{"compound": "AcAsO₂Ti", "space_group": "Cmcm", "method": "DFT (r2SCAN)", "remark": "without LO-TO splitting", "maximum zone-center phonon frequency (no LO-TO splitting) [cm⁻¹]": 634}
{"compound": "RbKF2", "space_group": "Fm-3m", "method": "SOGGA", "remark": "without LO-TO splitting", "maximum zone-center phonon frequency (no LO-TO splitting) [cm⁻¹]": 193}
{"compound": "Eu5Si3H", "space_group": "I422", "method": "DFT (r2SCAN)", "elastic constant C11 [GPa]": 91.5, "elastic constant C12 [GPa]": 19.6, "elastic constant C13 [GPa]": 28.2, "elastic constant C33 [GPa]": 59.2, "elastic constant C44 [GPa]": 32.8, "elastic constant C66 [GPa]": 31.5}
{"compound": "AsRuTe (010) surface", "space_group": "P2₁/c", "system": "top layer As, then Te", "method": "DFT (r2SCAN)", "unoccupied surface-state position below the conduction band edge [eV]": 0.43, "average surface stress (fxx + fyy)/2 (positive in tension) [N/m]": 0.5}
{"compound": "neptunium tetrachloride", "space_group": "I4₁/amd", "method": "r2SCAN+U", "net magnetic moment μ [Bohr magnetons per atom]": 0.60}
{"compound": "β-silver cadmium iodide", "space_group": "I4̄2m", "method": "hybrid DFT (HSE06)", "minimum optical phonon frequency ω_min at the Γ point (imaginary modes negative) [cm⁻¹]": 29.90}
{"compound": "C₁₆H₂₂N₁₀O₁₀", "space_group": "P1̄", "method": "r2SCAN+rVV10", "hole effective mass along a [m0]": 20}
{"compound": "AgCa₃O₄", "space_group": "Pm3̄m", "method": "DFT (r2SCAN)", "net magnetic moment μ [Bohr magnetons per atom]": 0.00}
{"compound": "ordered LuCl₁.₅I₁.₅", "space_group": "P6̄", "system": "on the lattice of La2Cl3I3", "method": "DFT-PBEsol", "computed bandgap energy [eV]": 2.92}
{"compound": "CaV2O6", "space_group": "C2/m", "system": "-1.2% biaxial strain in the (001) plane", "method": "DD-r2SCANH", "computed bandgap energy [eV]": 5.42}
{"compound": "AlN₃Ti₂", "space_group": "R3m", "method": "DFT (r2SCAN)", "E_form [eV/atom]": -1.70}
{"compound": "gallium fluoride (101̄4) surface", "space_group": "R3̄c", "system": "top layer F, then GaF, from the bulk band edges", "method": "hybrid DFT (HSE06)", "surface ionization potential (IP) [eV]": 13.71}